{"formula": "monoclinic silver telluride", "xc": "r²SCAN", "cell volume [Å³]": 276.5, "number of atoms in the cell": 12}